Calculated properties

Q: What does PET-OMat-S (machine-learned potential) give for Ge5Se2Te3 in R-3m?
A: The cell volume V (hexagonal axes) is 758.6 Å³, the number of atoms in the cell is 30 and the volume per atom is 25.29 Å³.

Task: estimate the r2SCAN+rVV10 result for MgBeTe2 in P3m1.
Answer: cell volume (80 atoms) 1938 Å³

Task: estimate the HSE result for MgAu2Ga in Fm-3m.
Answer: unit cell volume (16 atoms) 274.2 Å³ and volume per atom 17.14 Å³

Task: estimate the SevenNet-0 (machine-learned potential) result for rhombohedral Ni3C.
Answer: unit cell volume (hexagonal axes) 236.4 Å³ and number of atoms in the cell 24

Q: What does vdW-DF2 give for perovskite YFeO3?
A: The unit cell volume is 240.6 Å³ and the number of atoms in the cell is 20.

Q: What does r²SCAN give for CrZr2NbN4 in P4/mmm?
A: The volume of the conventional unit cell (Z = 1) is 89.44 Å³ and the volume per atom is 11.18 Å³.

Task: estimate the GGA-PBE result for RuBe2 in P-62m.
Answer: cell volume V (9 atoms) 95.76 Å³ and volume per atom 10.64 Å³

Q: What does HSE give for FeIn2CrO6 in Ibca?
A: The unit cell volume is 923.2 Å³ and the number of formula units Z is 8.

Task: estimate the PET-MAD-S 1.6 (machine-learned potential) result for Pb4Sb2S in I4/mmm.
Answer: volume of the conventional unit cell 468.3 Å³ and number of formula units Z 2

Task: estimate the HSE result for rock-salt ScP in Fm-3m.
Answer: unit cell volume 149.5 Å³, number of atoms in the cell 8 and volume per atom 18.69 Å³

Q: What does r²SCAN give for In6AlP5As2 in I4mm?
A: The cell volume is 592.9 Å³, the number of formula units Z is 2 and the volume per atom is 21.18 Å³.

Q: What does MACE-MPA-0 (machine-learned potential) give for LiPb in Fd-3m?
A: The cell volume V is 412.3 Å³ and the number of formula units Z is 8.

Q: What does r²SCAN give for CsCdScF6 in Imma?
A: The unit-cell volume is 668.5 Å³ and the number of atoms in the cell is 36.

Q: What does r²SCAN give for Fe2Si in P-62m?
A: The cell volume is 103.8 Å³ and the number of formula units Z is 3.

Q: What does r2SCAN+D3(BJ) give for HgInBr4 in P-1?
A: The unit cell volume (12 atoms) is 398.0 Å³ and the volume per atom is 33.16 Å³.

Q: What does HSE give for CaFe4Sb12 in Im-3?
A: The unit-cell volume (Z = 2) is 796.6 Å³ and the volume per atom is 23.43 Å³.